tetragonal MoIr2Zn [P4/mmm, No. 123] by hybrid DFT (HSE06) => lowest optical phonon at the zone centre (negative if imaginary) 109.9 cm⁻¹
trigonal Sc2Cu2GeSn [P3m1, No. 156] by PET-OMAD-S (machine-learned potential) => lowest optical phonon at the zone centre (negative if imaginary) 113.4 cm⁻¹
hexagonal WC, +2.25% shear, axes [0001] and [11-20] by DFT (r2SCAN) => lowest optical phonon at the zone centre (negative if imaginary) 554.1 cm⁻¹
BaIrSiO6 [P312] by hybrid DFT (HSE06) => lowest optical phonon at the zone centre (negative if imaginary) 87.73 cm⁻¹
TiSnSe4 [P-3m1] by rev-vdW-DF2 => lowest optical phonon at the zone centre (negative if imaginary) 28.79 cm⁻¹
triclinic Cd2MgZn3Se6 [P1, No. 1], lattice fixed to that of Cd2MgZn3S6 by DFT (r2SCAN) => lowest optical phonon at the zone centre (negative if imaginary) 19.62 cm⁻¹, mean electronic relative permittivity 5.973, long-wavelength refractive index (mean over directions) 2.444
Mg2Zn5O7 [R3m] by DFT-PBEsol => lowest optical phonon at the zone centre (negative if imaginary) 45.09 cm⁻¹
tetragonal InBN2 [P-4m2, No. 115], -0.75% (110) biaxial strain by DFT (r2SCAN) => lowest optical phonon at the zone centre (negative if imaginary) 249.6 cm⁻¹, mean lattice thermal conductivity at 300 K 28.83 W/(m K), lattice thermal conductivity across the c axis at 300 K 30.76 W/(m K), lattice thermal conductivity along the c axis at 300 K 24.99 W/(m K), mean lattice thermal conductivity at 300 K with a single isotope of each element 29.01 W/(m K)
monoclinic Cs4AuCuAs2 [C2/m, No. 12] by r²SCAN+D3(BJ)-ATM => lowest optical phonon at the zone centre (negative if imaginary) 36.59 cm⁻¹
cubic KLiRbIrH6 [F-43m, No. 216] by DFT (LDA) => lowest optical phonon at the zone centre (negative if imaginary) -364.6 cm⁻¹, mean electronic relative permittivity 3.837, long-wavelength refractive index (mean over directions) 1.959, birefringence (extraordinary less ordinary index) 0.000
TiZn [P4/nmm], on the lattice of TiAg by hybrid DFT (HSE06) => lowest optical phonon at the zone centre (negative if imaginary) 95.58 cm⁻¹
cubic AgCuSb [F-43m, No. 216] by hybrid DFT (HSE06) => lowest optical phonon at the zone centre (negative if imaginary) 105.2 cm⁻¹